First-principles data

We ran r2SCAN+rVV10 on As3 Co2 Nb1 (C2/m) and found that its unit cell volume (Z = 4) is 359.3 Å³.

When ordered InTe₀.₅S₀.₅ (R3m) is calculated with r2SCAN meta-GGA, the unit cell volume (hexagonal axes) is 387.1 Å³ and the number of atoms in the cell is 12.

We ran DFT (PBEsol) on neodymium zirconate (Fd3̄m) and found that its unit cell volume is 1191 Å³, its number of formula units Z is 8 and its volume per atom is 13.53 Å³.

We ran r2SCAN meta-GGA on F6 Hg1 Mg2 (P3̄1m) and found that its unit cell volume is 114.2 Å³ and its number of formula units Z is 1.

We ran r2SCAN meta-GGA on Al5 Co2 Ni1 Ru2 (Amm2) and found that its unit cell volume is 245.2 Å³ and its number of atoms in the cell is 20.

We ran HSE06 hybrid DFT on Pt6 Sn1 Sr2 (C2/m) and found that its unit cell volume is 358.5 Å³ and its number of formula units Z is 2.

We ran MACE-MPA-0 (machine-learned potential) on K1 La1 O6 Zr2 (I4̄2m) and found that its unit cell volume is 285.2 Å³ and its number of formula units Z is 2.

We ran r2SCAN meta-GGA on sinoite (disilicon dinitride oxide) and found that its unit cell volume (Z = 4) is 237.4 Å³ and its volume per atom is 11.87 Å³.

When Bi1 Sb1 Se1 Te2 (P2/m) is calculated with PBE+D3(BJ), the unit cell volume (10 atoms) is 307.7 Å³ and the volume per atom is 30.77 Å³.

When CsKMg2P2 (P4mm) is calculated with DFT (PBEsol), the unit cell volume is 160.5 Å³, the number of formula units Z is 1 and the volume per atom is 26.76 Å³.

When Mo1 S8 Ti1 W2 (Pmm2) is calculated with rVV10, the unit cell volume (Z = 1) is 225.4 Å³.

We ran r2SCAN meta-GGA on Ba2 Ga1 O5 Sc1 (Imma) and found that its unit cell volume is 549.7 Å³ and its number of formula units Z is 4.

When Ga2 Li3 (R3̄m) is calculated with DFT (PBE), the unit cell volume (hexagonal axes) is 232.3 Å³ and the number of formula units Z is 3.

We ran HSE06 hybrid DFT on Ga1 N4 Sc2 Y1 (Pm) and found that its unit cell volume (8 atoms) is 110.9 Å³.

We ran r2SCAN meta-GGA on Ge1 Nb1 Ti1 (Pmm2) and found that its unit cell volume (Z = 2) is 99.79 Å³.

When MoAs2 (Fd-3m) is calculated with rev-vdW-DF2, the unit cell volume is 1290 Å³ and the number of formula units Z is 8.

We ran r2SCAN+rVV10 on Sb3 Si2 (P6̄m2) and found that its unit cell volume is 129.4 Å³ and its number of formula units Z is 1.

We ran PET-OMAD-S (machine-learned potential) on C2 Mo1 Si1 (R3m) and found that its unit cell volume (hexagonal axes, 12 atoms) is 137.2 Å³.

We ran r2SCAN meta-GGA on Be2(BO3)I (R-3c) and found that its unit cell volume (hexagonal axes, Z = 6) is 613.2 Å³.

When Au2 Sr1 Te2 (P3̄m1) is calculated with rev-vdW-DF2, the unit cell volume is 149.1 Å³ and the number of atoms in the cell is 5.

We ran r2SCAN meta-GGA on SrS2O7 (Pa-3) and found that its unit cell volume is 782.4 Å³ and its number of formula units Z is 4.

We ran r2SCAN meta-GGA on C1 Ge2 Si6 Sn3 (C2) and found that its unit cell volume is 519.6 Å³ and its number of atoms in the cell is 24.

We ran r2SCAN+rVV10 on CaHf3N4 (R-3m) and found that its unit cell volume (hexagonal axes, 24 atoms) is 291.1 Å³ and its volume per atom is 12.13 Å³.

We ran DFT (PBEsol) on Cu4 Pb5 Y2 (I4/mmm) and found that its unit cell volume (Z = 2) is 484.1 Å³ and its volume per atom is 22.00 Å³.